Calculated properties

trigonal Mo<sub>2</sub>W<sub>4</sub>Ta<sub>3</sub> in P-3m1; r²SCAN; interband ε<sub>2</sub> at 0.5 eV 60; interband ε<sub>2</sub> at 0.75 eV 40; interband ε<sub>2</sub> at 1 eV 33; interband ε<sub>2</sub> at 1.25 eV 32; interband ε<sub>2</sub> at 1.5 eV 31; interband ε<sub>2</sub> at 2 eV 24
tetragonal Pt<sub>5</sub>Rh<sub>4</sub>Ti<sub>4</sub> in I4/m; r²SCAN; interband ε<sub>2</sub> at 3 eV 27; interband ε<sub>2</sub> at 5 eV 8.9
NdNi2As2 in I4/mmm; r²SCAN; interband ε<sub>2</sub> at 3 eV 9.8; interband ε<sub>2</sub> at 5 eV 8.6
orthorhombic BiInZr<sub>6</sub> in Amm2; r²SCAN; interband ε<sub>2</sub> at 0.5 eV 74; interband ε<sub>2</sub> at 0.75 eV 55; interband ε<sub>2</sub> at 1 eV 38; interband ε<sub>2</sub> at 1.25 eV 27; interband ε<sub>2</sub> at 1.5 eV 24; interband ε<sub>2</sub> at 2 eV 22
orthorhombic Rh<sub>2</sub>B in Fdd2; r²SCAN; interband ε<sub>2</sub> at 0.5 eV 107; interband ε<sub>2</sub> at 0.75 eV 63; interband ε<sub>2</sub> at 1 eV 52; interband ε<sub>2</sub> at 1.25 eV 41; interband ε<sub>2</sub> at 1.5 eV 32; interband ε<sub>2</sub> at 2 eV 22
Ni4Rh in I4/m; r²SCAN; interband ε<sub>2</sub> at 3 eV 12; interband ε<sub>2</sub> at 5 eV 4.3
monoclinic Rh<sub>2</sub>SrSb<sub>2</sub> in C2/m; r²SCAN; interband ε<sub>2</sub> at 0.5 eV 21; interband ε<sub>2</sub> at 0.75 eV 22; interband ε<sub>2</sub> at 1 eV 16; interband ε<sub>2</sub> at 1.25 eV 14; interband ε<sub>2</sub> at 1.5 eV 18; interband ε<sub>2</sub> at 2 eV 15
orthorhombic AlHfB<sub>4</sub> in Immm; r²SCAN; interband ε<sub>2</sub> at 0.5 eV 21; interband ε<sub>2</sub> at 0.75 eV 16; interband ε<sub>2</sub> at 1 eV 14; interband ε<sub>2</sub> at 1.25 eV 15; interband ε<sub>2</sub> at 1.5 eV 17; interband ε<sub>2</sub> at 2 eV 18
PtSb2 in Pnnm; r²SCAN; interband ε<sub>2</sub> at 0.5 eV 11; interband ε<sub>2</sub> at 0.75 eV 5.3; interband ε<sub>2</sub> at 1 eV 11; interband ε<sub>2</sub> at 1.25 eV 17; interband ε<sub>2</sub> at 1.5 eV 23; interband ε<sub>2</sub> at 2 eV 28
hexagonal Al<sub>2</sub>Pd<sub>3</sub>Y in P6/mmm; r²SCAN; interband ε<sub>2</sub> at 3 eV 8.1; interband ε<sub>2</sub> at 5 eV 7.0
monoclinic InZnRhLa<sub>2</sub> in P2<sub>1</sub>/m; r²SCAN; interband ε<sub>2</sub> at 0.5 eV 64; interband ε<sub>2</sub> at 0.75 eV 51; interband ε<sub>2</sub> at 1 eV 38; interband ε<sub>2</sub> at 1.25 eV 31; interband ε<sub>2</sub> at 1.5 eV 23; interband ε<sub>2</sub> at 2 eV 19
C14 Laves phase Tc<sub>2</sub>Th; r²SCAN; interband ε<sub>2</sub> at 3 eV 27; interband ε<sub>2</sub> at 5 eV 12
tetragonal Ga<sub>3</sub>Au<sub>4</sub>CaSr<sub>2</sub> in P-4m2; r²SCAN; interband ε<sub>2</sub> at 0.5 eV 83; interband ε<sub>2</sub> at 0.75 eV 61; interband ε<sub>2</sub> at 1 eV 28; interband ε<sub>2</sub> at 1.25 eV 20; interband ε<sub>2</sub> at 1.5 eV 25; interband ε<sub>2</sub> at 2 eV 12
monoclinic Zn<sub>2</sub>Cu<sub>4</sub>Ca<sub>3</sub> in C2/m; r²SCAN; interband ε<sub>2</sub> at 0.5 eV 109; interband ε<sub>2</sub> at 0.75 eV 51; interband ε<sub>2</sub> at 1 eV 27; interband ε<sub>2</sub> at 1.25 eV 16; interband ε<sub>2</sub> at 1.5 eV 11; interband ε<sub>2</sub> at 2 eV 7.1
hexagonal AuV<sub>3</sub>C<sub>2</sub> in P6<sub>3</sub>/mmc; r²SCAN; interband ε<sub>2</sub> at 3 eV 11; interband ε<sub>2</sub> at 5 eV 12
Zn4GaAl in Pmmm; r²SCAN; interband ε<sub>2</sub> at 0.5 eV 184; interband ε<sub>2</sub> at 0.75 eV 72; interband ε<sub>2</sub> at 1 eV 30; interband ε<sub>2</sub> at 1.25 eV 16; interband ε<sub>2</sub> at 1.5 eV 11; interband ε<sub>2</sub> at 2 eV 17
orthorhombic In<sub>2</sub>AuBa in Cmcm; r²SCAN; interband ε<sub>2</sub> at 0.5 eV 47; interband ε<sub>2</sub> at 0.75 eV 36; interband ε<sub>2</sub> at 1 eV 26; interband ε<sub>2</sub> at 1.25 eV 20; interband ε<sub>2</sub> at 1.5 eV 21; interband ε<sub>2</sub> at 2 eV 19
orthorhombic Zn<sub>3</sub>Au<sub>2</sub>Sr<sub>3</sub> in Cmcm; r²SCAN; interband ε<sub>2</sub> at 3 eV 5.2; interband ε<sub>2</sub> at 5 eV 3.5
HoPdSn in Pnma; r²SCAN; interband ε<sub>2</sub> at 3 eV 10; interband ε<sub>2</sub> at 5 eV 8.7
orthorhombic Ga<sub>4</sub>PdRh<sub>3</sub> in Pmmm; r²SCAN; interband ε<sub>2</sub> at 3 eV 11; interband ε<sub>2</sub> at 5 eV 5.2
tetragonal Sn<sub>4</sub>Cu<sub>3</sub>NiLa<sub>2</sub> in P-4m2; r²SCAN; interband ε<sub>2</sub> at 3 eV 12; interband ε<sub>2</sub> at 5 eV 8.8
orthorhombic Ru<sub>6</sub>Nb<sub>5</sub>Ge in Immm; r²SCAN; interband ε<sub>2</sub> at 3 eV 31; interband ε<sub>2</sub> at 5 eV 15
V3WRu2 in P4/mmm; r²SCAN; interband ε<sub>2</sub> at 3 eV 33; interband ε<sub>2</sub> at 5 eV 14
orthorhombic Sn<sub>6</sub>Ni<sub>4</sub>La in Fmm2; r²SCAN; interband ε<sub>2</sub> at 3 eV 18; interband ε<sub>2</sub> at 5 eV 8.2
monoclinic La<sub>4</sub>SiAsS<sub>2</sub> in P2/m; r2SCAN+rVV10; interband ε<sub>2</sub> at 3 eV 7.7; interband ε<sub>2</sub> at 5 eV 6.7
tetragonal CdCu<sub>2</sub>Ca<sub>5</sub> in I4/mcm; r²SCAN; interband ε<sub>2</sub> at 3 eV 2.8; interband ε<sub>2</sub> at 5 eV 3.2
orthorhombic Fe<sub>5</sub>Si in Cmmm; r²SCAN; interband ε<sub>2</sub> at 3 eV 14; interband ε<sub>2</sub> at 5 eV 6.9
tetragonal Cu<sub>4</sub>Pt<sub>4</sub>Rh in I4/mmm; r²SCAN; interband ε<sub>2</sub> at 0.5 eV 142; interband ε<sub>2</sub> at 0.75 eV 95; interband ε<sub>2</sub> at 1 eV 61; interband ε<sub>2</sub> at 1.25 eV 41; interband ε<sub>2</sub> at 1.5 eV 29; interband ε<sub>2</sub> at 2 eV 17
Zn7Ga3 in P-1; r²SCAN; interband ε<sub>2</sub> at 0.5 eV 84; interband ε<sub>2</sub> at 0.75 eV 75; interband ε<sub>2</sub> at 1 eV 60; interband ε<sub>2</sub> at 1.25 eV 49; interband ε<sub>2</sub> at 1.5 eV 39; interband ε<sub>2</sub> at 2 eV 35
orthorhombic SnNi in Pbam; r²SCAN; interband ε<sub>2</sub> at 3 eV 12; interband ε<sub>2</sub> at 5 eV 12
tetragonal Ga<sub>3</sub>AuCu<sub>4</sub>La<sub>2</sub> in P-4m2; r²SCAN; interband ε<sub>2</sub> at 3 eV 7.5; interband ε<sub>2</sub> at 5 eV 7.2
hexagonal In<sub>2</sub>MgAs<sub>2</sub> in P6<sub>3</sub>/mmc; r²SCAN; interband ε<sub>2</sub> at 0.5 eV 0.37; interband ε<sub>2</sub> at 0.75 eV 0.37; interband ε<sub>2</sub> at 1 eV 0.34; interband ε<sub>2</sub> at 1.25 eV 0.81; interband ε<sub>2</sub> at 1.5 eV 2.4; interband ε<sub>2</sub> at 2 eV 8.2